| Formula | Space group | Functional | Result |
|---|---|---|---|
| Sr2Ca3Bi4 | P21/c | r2SCAN+rVV10 | average volume per atom 33.6 Å³ per atom |
| cubic Ho4NiGa12 | Im-3m | DFT (r2SCAN) | spectral reflectance R(λ) at 450 nm 65 %; spectral reflectance R(λ) at 550 nm 66 %; spectral reflectance R(λ) at 633 nm 64 %; spectral reflectance R(λ) at 650 nm 64 % |